Calculated properties

formula  space group  theory  a-axis resistivity at room temperature [micro-ohm cm]  c-axis resistivity at room temperature [micro-ohm cm]
WCoP₂  P6₃/mmc  PBEsol with spin–orbit coupling  30  21